Computed values

At the r2SCAN meta-GGA level, MgNbAu₂Sn₂ (space group No. 122) shows a cell volume V (Z = 4) of 523.4 Å³.

At the MACE-MPA-0 (machine-learned potential) level, Sc₂Ti₂Ni₇Pd₅ (space group No. 121) shows a cell volume V (Z = 2) of 440.8 Å³.

At the r2SCAN meta-GGA level, Sc₂B₃N₅ (space group No. 4) shows a cell volume V (Z = 8) of 846.4 Å³.

According to DFT (PBE), SnGe₃ (space group No. 12) has a cell volume V of 429.1 Å³ and a number of atoms in the cell of 16.

According to r²SCAN+rVV10, Na₂InGaGe₄N₈ (space group No. 1) has a cell volume V of 196.6 Å³ and a number of atoms in the cell of 16.

At the WC level, BaZn2Bi2 (space group P-3m1) shows a cell volume V of 151.3 Å³ and a number of formula units Z of 1.

According to r2SCAN meta-GGA, BaHgAsF (space group P4/nmm) has a cell volume V (Z = 2) of 187.3 Å³ and a volume per atom of 23.41 Å³.

At the DFT (PBEsol) level, Lu2S2Te (space group P-3m1) shows a cell volume V of 121.8 Å³, a number of atoms in the cell of 5 and a volume per atom of 24.37 Å³.

According to r2SCAN meta-GGA, K₂HgTe (space group No. 225) has a cell volume V (16 atoms) of 570.7 Å³.

At the MACE-MPA-0 (machine-learned potential) level, Ti₃MnAu₈ (space group No. 71) shows a cell volume V of 412.0 Å³, a number of atoms in the cell of 24 and a volume per atom of 17.17 Å³.

At the rMS-RPBEl level, TiPt₃ (space group No. 139) shows a cell volume V (Z = 2) of 119.5 Å³.

According to SevenNet-l3i5 (machine-learned potential), Ti₄MoCu₃ (space group No. 123) has a cell volume V (8 atoms) of 119.9 Å³.

At the HSE06 hybrid DFT level, Ga₃BN₃P (space group No. 156) shows a cell volume V of 92.50 Å³ and a number of formula units Z of 1.

At the r2SCAN meta-GGA level, wurtzite CuH shows a cell volume V (Z = 2) of 31.48 Å³.

According to MACE-MPA-0 (machine-learned potential), NbMo₃ (space group No. 221) has a cell volume V (Z = 1) of 68.59 Å³ and a volume per atom of 17.15 Å³.

According to r2SCAN meta-GGA, Ni₆InO₈ (space group No. 225) has a cell volume V (60 atoms) of 711.4 Å³ and a volume per atom of 11.86 Å³.

According to HSE06 hybrid DFT, CaFe3Ti4O12 (space group R3) has a cell volume V (hexagonal axes) of 619.8 Å³ and a number of atoms in the cell of 60.

At the HSE06 hybrid DFT level, Ba₆Sr₂MgCa₃ (space group No. 44) shows a cell volume V of 1298 Å³ and a number of formula units Z of 2.

According to PET-OMat-S (machine-learned potential), half-Heusler VFeSb has a cell volume V (Z = 4) of 193.9 Å³.

At the MACE-MPA-0 (machine-learned potential) level, Ba₂CuO₂ClBr (space group No. 107) shows a cell volume V of 313.8 Å³ and a number of atoms in the cell of 14.

At the DFT (PBEsol) level, ScHfSb (space group No. 129) shows a cell volume V (Z = 2) of 132.8 Å³.

According to r2SCAN meta-GGA, NaI (space group No. 225) has a cell volume V (Z = 4) of 267.8 Å³.

At the r2SCAN meta-GGA level, Li₈SnSi (space group No. 88) shows a cell volume V of 673.2 Å³, a number of formula units Z of 4 and a volume per atom of 16.83 Å³.

According to HSE06 hybrid DFT, Ta₄Nb₈O₂₈BrF₃ (space group No. 65) has a cell volume V (Z = 2) of 1078 Å³ and a volume per atom of 12.25 Å³.

At the HISS level, MgZnPb₂As₄ (space group No. 82) shows a cell volume V of 437.2 Å³, a number of atoms in the cell of 16 and a volume per atom of 27.33 Å³.

According to DFT (PBE), Zr₂CrCd₃ (space group No. 7) has a cell volume V (Z = 2) of 258.4 Å³.

At the r2SCAN meta-GGA level, Pd₂RhSb (space group No. 123) shows a cell volume V (4 atoms) of 63.24 Å³ and a volume per atom of 15.81 Å³.

At the r2SCAN meta-GGA level, Cu₂MgO₄ (space group No. 15) shows a cell volume V (28 atoms) of 311.9 Å³.

At the PET-MAD-S 1.6 (machine-learned potential) level, Mg₂HgZn₂Te₅ (space group No. 119) shows a cell volume V of 637.3 Å³ and a number of formula units Z of 2.

According to r²SCAN+rVV10, NiSb2S4 (space group R-3m) has a cell volume V (hexagonal axes) of 441.6 Å³, a number of atoms in the cell of 21 and a volume per atom of 21.03 Å³.

According to GFN1-xTB (tight binding), ZrGeSi₄N₈ (space group No. 160) has a cell volume V (hexagonal axes) of 406.1 Å³, a number of atoms in the cell of 42 and a volume per atom of 9.670 Å³.

At the r2SCAN meta-GGA level, Mg₄Al₆O₁₃ (space group No. 217) shows a cell volume V (46 atoms) of 572.7 Å³.